First-principles data

With HSE06, we obtain for InSb (indium antimonide) [I4/m] a cell volume V of 444.8 Å³, a number of formula units Z of 8 and a volume per atom of 27.80 Å³.
With r²SCAN, we obtain for Cd5HgS4Te2 [P1] a cell volume V of 341.2 Å³ and a number of atoms in the cell of 12.
Calculations on TiMoN [R3m] with RPBE yield a cell volume V (hexagonal axes, 9 atoms) of 112.5 Å³.
Calculations on Ga3AlN2As2 [Cm] with PET-OMAD-S (machine-learned potential) yield a cell volume V of 259.1 Å³ and a number of atoms in the cell of 16.
With PET-OMat-S (machine-learned potential), we obtain for Nb2Ru5Al [Pmmm] a cell volume V of 119.7 Å³, a number of atoms in the cell of 8 and a volume per atom of 14.96 Å³.
Calculations on SrHN [Cmcm] with r²SCAN+D3(BJ) yield a cell volume V (Z = 4) of 176.3 Å³ and a volume per atom of 14.69 Å³.
With r²SCAN, we obtain for LiCuFe2S4 [Pmn21] a cell volume V (16 atoms) of 301.1 Å³.
With r²SCAN+rVV10, we obtain for Au4BeCd3 [I4/mmm] a cell volume V of 293.8 Å³ and a number of formula units Z of 2.
Calculations on CdZn3Se4 [I-42m] with Stillinger-Weber (force field) yield a cell volume V of 382.6 Å³, a number of formula units Z of 2 and a volume per atom of 23.91 Å³.
With HSE06, we obtain for Li2Zr12O25 [P1] a cell volume V of 1198 Å³ and a number of atoms in the cell of 78.
With PET-OMat-S (machine-learned potential), we obtain for hcp scandium [P63/mmc] a cell volume V of 49.33 Å³ and a number of atoms in the cell of 2.
With MACE-MPA-0 (machine-learned potential), we obtain for SrMgH4 [P4/mmm] a cell volume V of 75.33 Å³ and a number of formula units Z of 1.